First-principles data

r²SCAN gives Ba2NbOS3 (Immm) a shear modulus of 38.5 GPa, a Young modulus of 98.3 GPa, a Poisson's ratio ν of 0.28, a ρ of 4.88 g/cm³, a bulk modulus under hydrostatic loading of 71.9 GPa and a universal anisotropic index of 1.6.
r²SCAN+rVV10 predicts that Ag2CdSiTe2Se2 (C2) has a shear modulus of 14 GPa and a Young modulus of 37 GPa.
r²SCAN gives Ba3Sr3NbO8 (R-3m) a shear modulus of 43.1 GPa, a Young modulus of 109 GPa, a Poisson's ratio ν of 0.26, a ρ of 5.20 g/cm³, a bulk modulus under hydrostatic loading of 76.4 GPa and a universal anisotropic index of 0.05.
r²SCAN gives CaReSiO5 (C2/c) a shear modulus of 51 GPa and a Young modulus of 136 GPa.
r²SCAN gives Y5HfZn6 (Immm) a shear modulus of 40.7 GPa, a Young modulus of 103 GPa, a Poisson's ratio ν of 0.26, a ρ of 6.50 g/cm³, a bulk modulus under hydrostatic loading of 72.6 GPa and a universal anisotropic index of 0.61.
r²SCAN gives Ta2FeAl3 (P63/mmc) a shear modulus of 124 GPa and a Young modulus of 299 GPa.
r²SCAN predicts that Zr3Ti3CoSe2 (P-62m) has a shear modulus of 79.5 GPa, a Young modulus of 200 GPa, a Poisson's ratio ν of 0.26, a ρ of 6.77 g/cm³, a bulk modulus under hydrostatic loading of 140 GPa and a universal anisotropic index of 0.15.
r²SCAN predicts that Y6C2PTe3 (C2/m) has a shear modulus of 57.5 GPa, a Young modulus of 141 GPa, a Poisson's ratio ν of 0.22, a ρ of 5.70 g/cm³, a bulk modulus under hydrostatic loading of 85.3 GPa and a universal anisotropic index of 0.20.
r²SCAN gives La3YS4 (Cmmm) a shear modulus of 41.5 GPa, a Young modulus of 108 GPa, a Poisson's ratio ν of 0.29, a ρ of 5.39 g/cm³, a bulk modulus under hydrostatic loading of 87.1 GPa and a universal anisotropic index of 2.6.
r²SCAN gives Zr2Ta8Mn9 (I4/mmm) a shear modulus of 99 GPa and a Young modulus of 252 GPa.
r²SCAN gives Ti5RhPd4 (P4/mmm) a shear modulus of 60.8 GPa, a Young modulus of 163 GPa, a Poisson's ratio ν of 0.34, a ρ of 8.32 g/cm³, a bulk modulus under hydrostatic loading of 170 GPa and a universal anisotropic index of 0.96.
r²SCAN predicts that VRhP (Pnma) has a shear modulus of 110 GPa, a Young modulus of 280 GPa, a Poisson's ratio ν of 0.27, a ρ of 7.71 g/cm³, a bulk modulus under hydrostatic loading of 200 GPa and a universal anisotropic index of 0.10.
r²SCAN gives Fe2GeSi (P4/mmm) a shear modulus of 85 GPa and a Young modulus of 228 GPa.
r²SCAN predicts that V6AuAl (Pm-3) has a shear modulus of 77 GPa and a Young modulus of 196 GPa.
r²SCAN gives CaDy2Te4 (P2/m) a shear modulus of 24 GPa and a Young modulus of 58 GPa.
r²SCAN gives LaAgAl2 (R-3m) a shear modulus of 36 GPa and a Young modulus of 93 GPa.